DFT results

Cu₇Al in Fm3̄m, No. 225 by DFT-r2SCAN => lightness (L*) 85, a* 2, b* coordinate in CIELAB colour space 11, C*ab 11
Pd3SbTe in Pmc21 by DFT-r2SCAN => lightness (L*) 81, a* -3, b* coordinate in CIELAB colour space 7, C*ab 8
Sc₂Co₃Al in P6₃/mmc, No. 194 by DFT-r2SCAN => lightness (L*) 80, a* 1, b* coordinate in CIELAB colour space -3, C*ab 3
ZrPd₁₂Sn₃ in P4/mmm, No. 123 by DFT-r2SCAN => lightness (L*) 84, a* -2, b* coordinate in CIELAB colour space 3, C*ab 3
LaPt₅Sn₂ in Immm, No. 71 by DFT-r2SCAN => lightness (L*) 80, a* -2, b* coordinate in CIELAB colour space 7, C*ab 7
Zr₃NbIn₂ in Cmmm, No. 65 by DFT-r2SCAN => lightness (L*) 79, a* 0.00, b* coordinate in CIELAB colour space 1, C*ab 1
W₃Mo in Cmmm, No. 65 by DFT-r2SCAN => lightness (L*) 80, a* -1, b* coordinate in CIELAB colour space 3, C*ab 3
PdZn₅ in Pmmn, No. 59 by DFT-r2SCAN => lightness (L*) 88, a* 0.00, b* coordinate in CIELAB colour space 4, C*ab 4
Ca2Mg in P4/mmm by DFT-r2SCAN => lightness (L*) 81, a* 8, b* coordinate in CIELAB colour space 4, C*ab 9
HfZrAl₂ in P4/mmm, No. 123 by DFT-r2SCAN => lightness (L*) 75, a* 1, b* coordinate in CIELAB colour space 1, C*ab 1
AuNb₂S₄ in P3m1, No. 156 by r2SCAN+rVV10 => lightness (L*) 67, a* -3, b* coordinate in CIELAB colour space -4, C*ab 5
HfSb in P2₁3, No. 198 by DFT-r2SCAN => lightness (L*) 74, a* 0.00, b* coordinate in CIELAB colour space 1, C*ab 1
Nb₂V₃Fe in P6₃/mmc, No. 194 by DFT-r2SCAN => lightness (L*) 82, a* 0.00, b* coordinate in CIELAB colour space 2, C*ab 2
La₃B₄ in Immm, No. 71 by DFT-r2SCAN => lightness (L*) 74, a* 5, b* coordinate in CIELAB colour space 2, C*ab 5
DyIrSi in Pnma, No. 62 by DFT-r2SCAN => lightness (L*) 70, a* -1, b* coordinate in CIELAB colour space -1, C*ab 1
Ta₃C in Pmmn, No. 59 by DFT-r2SCAN => lightness (L*) 77, a* 1, b* coordinate in CIELAB colour space 1, C*ab 1
Mg₅TiPt₆ in Immm, No. 71 by DFT-r2SCAN => lightness (L*) 83, a* -1, b* coordinate in CIELAB colour space 4, C*ab 4
MgFe₆Ge₆ in P6/mmm, No. 191 by DFT-r2SCAN => lightness (L*) 76, a* 2, b* coordinate in CIELAB colour space 3, C*ab 3
SrPdSn₂ in R3̄m, No. 166 by DFT-r2SCAN => lightness (L*) 74, a* -2, b* coordinate in CIELAB colour space 7, C*ab 8
SrPd₃Ge in Imma, No. 74 by DFT-r2SCAN => lightness (L*) 76, a* 1, b* coordinate in CIELAB colour space -1, C*ab 2
Y₃AsP₂ in P3̄m1, No. 164 by DFT-r2SCAN => lightness (L*) 66, a* 1, b* coordinate in CIELAB colour space 0.00, C*ab 1
CaIr₂Zn₄ in I4/mmm, No. 139 by DFT-r2SCAN => lightness (L*) 75, a* 3, b* coordinate in CIELAB colour space 12, C*ab 13
LuIrH3 in Cmcm by DFT-r2SCAN => lightness (L*) 74, a* -2, b* coordinate in CIELAB colour space 11, C*ab 11
Zr₂Co in Immm, No. 71 by DFT-r2SCAN => lightness (L*) 80, a* 0.00, b* coordinate in CIELAB colour space 2, C*ab 2
Sr₂TaPt₇P₃ in I4̄m2, No. 119 by DFT-r2SCAN => lightness (L*) 74, a* 3, b* coordinate in CIELAB colour space 1, C*ab 3
Ho2Ni3B6 in Cmmm by DFT-r2SCAN => lightness (L*) 78, a* 4, b* coordinate in CIELAB colour space 5, C*ab 6
TaMo7 in Pmmm by DFT-r2SCAN => lightness (L*) 81, a* 0.00, b* coordinate in CIELAB colour space -1, C*ab 1
TiNbAlC in P6₃mc, No. 186 by DFT-r2SCAN => lightness (L*) 72, a* 5, b* coordinate in CIELAB colour space -4, C*ab 6
ullmannite (NiSbS) by DFT-r2SCAN => lightness (L*) 72, a* 4, b* coordinate in CIELAB colour space -6, C*ab 8
Mo₃Ni in Cmmm, No. 65 by DFT-r2SCAN => lightness (L*) 83, a* 0.00, b* coordinate in CIELAB colour space 2, C*ab 2
MgIr₄Ga₃ in R3̄m, No. 166 by DFT-r2SCAN => lightness (L*) 74, a* 1, b* coordinate in CIELAB colour space 1, C*ab 2
Ni₂InTe in Pbcm, No. 57 by DFT-r2SCAN => lightness (L*) 78, a* 0.00, b* coordinate in CIELAB colour space 5, C*ab 5